{"compound": "Bi2Pt7PdSb2", "space_group": "I4/mmm", "method": "DFT (r2SCAN)", "energy above hull (E_hull) [meV per atom]": 38, "energy of cohesion [eV per atom]": 4.71, "density of states at the Fermi level [per eV per atom]": 0.59, "Sommerfeld parameter γ from the bare DOS at E_F [mJ/(mol K²)]": 16.6, "density [g/cm^3]": 14.16, "SOC-corrected formation energy [eV per atom]": -0.198}
{"compound": "MoCrV10", "space_group": "C2/m", "method": "PBEsol+DMFT", "electronic heat capacity coefficient [mJ/(mol K²)]": 58.00}
{"compound": "Ir2Co3PtAl2", "space_group": "Pmmm", "system": "-0.5% biaxial strain in the (001) plane", "method": "PBEsol+DMFT", "electronic heat capacity coefficient [mJ/(mol K²)]": 54.016}
{"compound": "ordered Zr0.5Ti0.5N", "space_group": "P-3m1", "method": "PBEsol+DMFT", "electronic heat capacity coefficient [mJ/(mol K²)]": 1.794}
{"compound": "MgAs2O6", "space_group": "P-31m", "method": "r²SCAN, quasi-harmonic to first order, at constant pressure, with the electrons' part, if any", "r2SCAN-calculated heat capacity Cp at room temperature [J/(mol K)]": 153.0}
{"compound": "Ba4SrF10", "space_group": "I4/m", "method": "DFT (r2SCAN)", "phonon entropy at 50 K [J/(mol K)]": 40, "phonon entropy at 100 K [J/(mol K)]": 142, "phonon entropy at 200 K [J/(mol K)]": 332, "phonon entropy at 298 K [J/(mol K)]": 465, "phonon entropy at 600 K [J/(mol K)]": 716, "phonon entropy at 1000 K [J/(mol K)]": 904}
{"compound": "Cu2Ba3P4", "space_group": "C2/m", "method": "DFT (r2SCAN)", "energy above hull (E_hull) [meV per atom]": 81, "energy of cohesion [eV per atom]": 3.91, "density of states at the Fermi level [per eV per atom]": 0.38, "Sommerfeld parameter γ from the bare DOS at E_F [mJ/(mol K²)]": 8.19, "density [g/cm^3]": 5.30}
{"compound": "Ag3Pd4Te", "space_group": "I4/mmm", "method": "DFT (r2SCAN)", "energy above hull (E_hull) [meV per atom]": 39, "energy of cohesion [eV per atom]": 3.55, "density of states at the Fermi level [per eV per atom]": 0.42, "Sommerfeld parameter γ from the bare DOS at E_F [mJ/(mol K²)]": 7.92, "density [g/cm^3]": 10.86, "SOC-corrected formation energy [eV per atom]": -0.132}